First-principles data

- Co$_{2}$Pt$_{2}$Ni$_{3}$Al$_{7}$ [P4/mmm, no. 123]: r²SCAN computed band gap 0.00 eV
- K$_{3}$SiTe$_{3}$ [C2/m, no. 12]: HSE computed band gap 2.62 eV
- Chevrel-phase YMo$_{6}$Se$_{8}$: r²SCAN computed band gap 0.00 eV [expt.: band gap 0 eV (a metal, no gap)]
- SrAg$_{2}$S$_{2}$ [I4/mmm, no. 139]: GGA-PBEsol computed band gap 0.57 eV
- PdSiSe3 [C2/m]: G0W0 with spin-orbit coupling computed band gap 2.00 eV
- SrCaNI [P-3m1]: DD-PBE0 computed band gap 3.25 eV
- CuIn$_{3}$Sb$_{2}$Te$_{2}$ [P$\bar{4}$m2, no. 115], [100] axis strained uniaxially by -3%: HISS computed band gap 0.82 eV
- AuSbAs [P213], at 2 GPa: GGA-PBEsol computed band gap 0.00 eV
- KLi$_{2}$PO$_{3}$S [Cm, no. 8]: M05-2X computed band gap 8.65 eV
- Gd$_{2}$GeWO$_{8}$ [I$\bar{4}$, no. 82]: HSE computed band gap 4.59 eV
- reidite (ZrSiO$_{4}$): HISS computed band gap 6.94 eV [expt.: ZrSiO4 (body-centred tetragonal, I41/amd): band gap 6.5 eV (approximate)]
- InSnF$_{5}$ [Immm, no. 71], (001)-plane biaxial strain: -0.75%: BEEF-vdW computed band gap 2.02 eV
- Na$_{4}$Mn$_{3}$CrSe$_{8}$ [R$\bar{3}$m, no. 166]: HSE computed band gap 0.00 eV
- TiWRuAl$_{3}$ [Amm2, no. 38]: HSE computed band gap 0.00 eV
- Mg(BH$_{4}$)$_{2}$ [F222, no. 22]: HSE computed band gap 7.73 eV
- Hf$_{2}$ZrNi$_{4}$Si$_{4}$ [Immm, no. 71], [001] axis strained uniaxially by +2%: GGA-PBEsol computed band gap 0.00 eV
- Cr$_{2}$GeO$_{5}$ [P$\bar{3}$m1, no. 164]: r2SCAN+U computed band gap 2.43 eV
- NiSnTe [Pca2$_{1}$, no. 29]: HSE computed band gap 0.00 eV
- Ga$_{2}$TaO$_{5}$ [P1, no. 1]: r²SCAN computed band gap 3.37 eV
- CrSi$_{2}$ [Fddd, no. 70], +1.12% [010]/[100] shear strain: LDA (remark: doubtful) computed band gap 0.00 eV [expt.: unstrained CrSi2 (C40, P6222): band gap 0.35 eV (thermal gap, resistivity and Hall effect)]
- GaPaV$_{2}$O$_{8}$ [Cmmm, no. 65]: HSE computed band gap 2.99 eV
- ordered Mg$_{0.5}$Hg$_{0.25}$Cd$_{0.25}$Se [I$\bar{4}$2m, no. 121]: HSE computed band gap 1.98 eV
- CsMnCl$_{3}$·2H$_{2}$O [Pcca, no. 54]: HSE computed band gap 5.54 eV
- C$_{6}$H$_{16}$Cl$_{6}$HfN$_{2}$S$_{2}$ [P2$_{1}$/c, no. 14]: HSE computed band gap 4.98 eV
- Tl$_{3}$Ge$_{2}$Br$_{7}$ [I4/mmm, no. 139]: r2SCAN+rVV10 computed band gap 0.95 eV
- PbSnSSe [R3m, no. 160]: HSE computed band gap 0.42 eV
- BaMnRhAs2 [I-4m2]: r²SCAN computed band gap 0.00 eV
- ordered Ba$_{0.25}$Ca$_{0.75}$S [Cmmm, no. 65]: HSE computed band gap 3.21 eV
- Sr$_{4}$PbTe$_{5}$ [I4/mmm, no. 139]: HSE computed band gap 1.86 eV
- NaLiCuF$_{4}$ [Imma, no. 74]: r²SCAN computed band gap 0.99 eV
- SrFeCr2O8 [P-3m1], +1% uniaxial strain along [11-20]: HSE computed band gap 0.00 eV
- ordered Sr$_{0.5}$Ca$_{0.5}$AuSi [P$\bar{3}$m1, no. 164]: HSE computed band gap 0.00 eV